Simulation summary

Q: What does DFT-HSE06 give for GeAs2Te4 [Pnma]?
A: The computed band gap is 0.87 eV.

Task: estimate the DFT-r2SCAN result for LaPd3Sb2 [C2/m].
Answer: electrons per atom (filled shells, Sb 5s) 1.5, band centre from the Fermi level (filled shells, Sb 5s) -10.06 eV, electrons per atom (filled shells, Sb 5p) 3.5 and band centre from the Fermi level (filled shells, Sb 5p) -3.57 eV

Q: What does r2SCAN+rVV10 give for K2SnI2Cl2 [C2/m]?
A: The energy above hull is 45 meV/atom, the cohesive energy is 3.04 eV/atom, the density is 3.34 g/cm³ and the formation energy with spin-orbit coupling is -1.476 eV/atom.

Q: What does DFT-r2SCAN give for RhCu2Zn5 [I4/mmm]?
A: The elastic constant (C11) is 188 GPa, the elastic constant (C12) is 107 GPa, the elastic constant (C13) is 131 GPa, the elastic constant (C33) is 169 GPa, the elastic constant (C44) is 99.6 GPa and the elastic constant (C66) is 67.8 GPa.

Q: What does DFT-r2SCAN give for SrPtGa [P63/mmc]?
A: The states at Fermi level with spin-orbit coupling is 0.59 per eV per atom.

Task: estimate the DFT-HSE06 result for CaBi2Cu2O4Te2 [I4/mmm].
Answer: computed band gap 0.00 eV

Q: What does r2SCAN+rVV10 give for amorphous SiO1.479N0.347 (remark: a learned potential made the glass)?
A: The mean Born charge (N) is -1.97 e, the mean Born charge (O) is -1.70 e and the mean Born charge (Si) is 3.19 e.

Task: estimate the DFT-r2SCAN result for Na2Mn2Se3 [C2/c].
Answer: Curie Weiss temperature -831 K